DFT results

| crystal | symmetry | case | functional | remark | result |
|---|---|---|---|---|---|
| CuLa3O2S3 | Pnma | absolute temperature 600 K | r²SCAN | - | κ_lat 1.6 W/mK; κL (isotopically pure) 1.6 W/mK; polycrystalline lattice thermal conductivity (100 nm grain size) 1.3 W/mK; lattice component of thermal diffusivity 0.76 mm²/s; isochoric heat capacity Cv 2.09 MJ/(m³ K); heat-capacity-weighted anharmonic phonon linewidth as a percentage of frequency 5.8 |
| Gd2O2Te (gadolinium oxytelluride) | I4/mmm | absolute temperature 300 K | r²SCAN | - | κ_lat 5.1 W/mK; κL (isotopically pure) 5.1 W/mK; polycrystalline lattice thermal conductivity (100 nm grain size) 4.1 W/mK; lattice component of thermal diffusivity 2.8 mm²/s; isochoric heat capacity Cv 1.82 MJ/(m³ K); heat-capacity-weighted anharmonic phonon linewidth as a percentage of frequency 2.1 |
| Cr3MoSe8 | Pm | absolute temperature 300 K | r2SCAN+rVV10 | metallic, and in good metals electrons carry most of the heat; the lattice part leaves out scattering by electrons, so may be too high | κ_lat 22 W/mK; κL (isotopically pure) 23 W/mK; polycrystalline lattice thermal conductivity (100 nm grain size) 11 W/mK; lattice component of thermal diffusivity 12 mm²/s; isochoric heat capacity Cv 1.89 MJ/(m³ K); heat-capacity-weighted anharmonic phonon linewidth as a percentage of frequency 0.62 |
| inverse spinel nickel indium sulfide | Imma | absolute temperature 600 K | r²SCAN | - | κ_lat (a axis) 3.3 W/mK; κL along b 3.5 W/mK; κph ∥ c 3.5 W/mK |